Calculated properties

| Compound | Symmetry | Case | Functional | Result |
|---|---|---|---|---|
| BiRbK2F6 | R3 | +1% (11-20) biaxial strain | HSE06 | calculated minimum direct energy gap 6.264 eV |
| Al3Au2IrTiHf2 | Amm2 | - | r2SCAN | ħω_p (intraband, unscreened) 2.74 eV; minimum Drude plasma frequency over polarization directions 2.10 eV; lowest plasmon energy ħω_pl 16.10 eV; solar absorptance of an opaque sample 46 %; light transmittance τv of a 10 nm layer 25 %; width of the photon-energy range with hyperbolic dispersion 0.00 eV |